Computed values

[DFT-PBEsol] Fe3Ni3O8 (space group Imm2) (remark: doubtful): unit cell volume (28 atoms) = 262.4 Å³
[PET-MAD-S 1.6 (machine-learned potential)] Ta2TiMoP4 (space group P3m1): unit-cell volume = 121.6 Å³, number of atoms in the cell = 8
[DFT-PBEsol] hafnium oxysulfide (space group P2_13) (remark: doubtful): unit cell volume (Z = 4) = 178.4 Å³
[r2SCANh] Na2Te (space group Fm-3m): volume of the unit cell (12 atoms) = 385.7 Å³, volume per atom = 32.14 Å³
[DFT-HSE06] KNa2Ag3SbP (space group R3m): volume of the unit cell (hexagonal axes, 24 atoms) = 619.7 Å³, volume per atom = 25.82 Å³
[DFT-PBE] CsRb3Br4 (space group Pm-3m): unit cell volume = 362.2 Å³, number of formula units Z = 1
[DFT-PBEsol] Hf3TaSiGe (space group Aem2): cell volume = 426.2 Å³, number of atoms in the cell = 24
[DFT-HSE06] CaSnSe2 (space group P4/mmm): volume of the conventional unit cell (Z = 1) = 107.2 Å³
[DFT-r2SCAN] grossular (Ca3Al2Si3O12): volume of the conventional unit cell (160 atoms) = 1662 Å³
[r2SCAN+U+rVV10] vanadium pentoxide (space group Pnma): unit cell volume (Z = 4) = 340.2 Å³
[DFT-HSE06] Nb2Rh2GaBi (space group I-42d): volume of the conventional unit cell (Z = 4) = 452.9 Å³
[DFT-HSE06] MgAg2SiSe4 (space group I-42m): unit cell volume = 406.0 Å³, number of atoms in the cell = 16